Simulation summary

[r2SCAN+rVV10] monoclinic C₂H₄N₁₂ [P2₁/c]: computed VBM–CBM gap = 2.1 eV
[HSE06] MgCo5(P2O7)4 [P-1]: computed VBM–CBM gap = 1.5 eV
[HSE06] orthorhombic EuNd₃O₄Cl₄ [Pmm2] (remark: 4f levels left out): computed VBM–CBM gap = 2.9 eV
[PBE0] monoclinic Hg₃Se₂Br₂ [C2/m], based on the r²SCAN-rVV10 crystal structure: computed VBM–CBM gap = 3.0 eV; vs expt.: band gap 2.22 eV (direct)
[HSE06 with spin-orbit coupling] Cs2TeSe4 [C2/m]: computed VBM–CBM gap = 1.6 eV
[r2SCAN+rVV10] monoclinic U(C₂O₄)₂·2H₂O [C2/c]: computed VBM–CBM gap = 0.9 eV
[r²SCAN] tetragonal AlAu₇Ba₂ [P4̄m2]: computed VBM–CBM gap = 0.0 eV
[r²SCAN] monoclinic Al₃Pd₂Sr₂ [C2/m]: computed VBM–CBM gap = 0.0 eV
[HSE06] SrIn2Sn2 [R-3m]: computed VBM–CBM gap = 0.0 eV
[HSE06] tetragonal GaFeN₂ [I4̄2d]: computed VBM–CBM gap = 3.1 eV
[r²SCAN] triclinic Tl₂Zn(H₂P₂O₇)₂·2H₂O [P1̄]: computed VBM–CBM gap = 5.5 eV
[HSE06] LiSm2IrO6 [P21/c] (remark: 4f levels left out): computed VBM–CBM gap = 1.5 eV
[DD-RSH-CAM with spin-orbit coupling] orthorhombic Al₂BeGeN₄ [Pmn2₁]: computed VBM–CBM gap = 6.0 eV
[HSE06] rhombohedral BiScSr₂O₆ [R3̄]: computed VBM–CBM gap = 4.0 eV
[PBEsol+U+SOC] tetragonal NiPrO₂ [P4/mmm]: computed VBM–CBM gap = 0.0 eV
[PBEsol] tetragonal InHCl [I4/mmm]: computed VBM–CBM gap = 2.6 eV
[AM05] orthorhombic YGe₂ [Cmcm], using the YSi₂ cell parameters: computed VBM–CBM gap = 0.0 eV; vs expt.: unstrained YGe2 (Cc (tetragonal), I41/amd): band gap 0 eV (a metal, no gap)
[HSE06+D3(BJ)] rhombohedral As₄Te₃ [R3̄m], at 1.5 GPa: computed VBM–CBM gap = 0.0 eV
[HSEsol] tetragonal Zn₂GeO₄ [I4̄2m]: computed VBM–CBM gap = 3.8 eV; vs expt.: Zn2GeO4 (R-3): band gap 4.9 eV (300 K)
[DD-r2SCANH] orthorhombic ordered Mg₀.₅Cd₀.₂₅Zn₀.₂₅S [Amm2]: computed VBM–CBM gap = 4.1 eV
[HSE06] Cu2GeTeSe2 [Cmc21]: computed VBM–CBM gap = 0.7 eV
[HSE06] cubic Y₂O₃: computed VBM–CBM gap = 5.7 eV; vs expt.: band gap 5.6 eV (cubic)
[r2SCAN+rVV10] BaCaHgCl6 [P-31c]: computed VBM–CBM gap = 3.5 eV
[HISS] TiMnO₃-I, geometry optimized at the r²SCAN+U level: computed VBM–CBM gap = 4.4 eV